Simulation summary

PET-OMat-S (machine-learned potential) predicts that intermetallic NiFe₅ (space group P2/m) has an E_f of 0.08 eV per atom.
r²SCAN gives Ti3VCo4 (space group P4/mmm) an E_f of -0.34 eV per atom.
r²SCAN+rVV10 predicts that PdTiSe₂ (palladium titanium selenide) (space group P2₁/c) has an E_f of -0.87 eV per atom.
r²SCAN predicts that Mn3P (space group I-4) has an E_f of -0.39 eV per atom.
r²SCAN gives barium disulfide (space group Immm) an E_f of -1.65 eV per atom.
r²SCAN predicts that La₂MnAu₃Ge₄ (lanthanum manganese gold germanide) (space group P4̄m2) has an E_f of -0.65 eV per atom.
rev-vdW-DF2 predicts that CsErZnSe₃ (cesium erbium zinc selenide) (space group Cmcm) has an E_f of -1.44 eV per atom.
r²SCAN gives Mg₂CdHgSe₄ (magnesium cadmium mercury selenide) (space group I4̄2m) an E_f of -0.98 eV per atom.
r²SCAN+rVV10 predicts that magnesium hexafluoroantimonate (space group P1̄) has an E_f of -2.79 eV per atom.
r²SCAN gives intermetallic ZrRhPtAu (space group Pmmm) an E_f of -0.84 eV per atom.
PBEsol gives intermetallic Ir₆Zn₃Zr₂Al (space group Immm) an E_f of -0.62 eV per atom.
MS2 predicts that rocksalt sodium hydride (remark: doubtful: it includes the strain energy of another functional's geometry) has an E_f of -0.30 eV per atom. Measurements on it find a formation enthalpy of -0.295 eV/atom (298 K).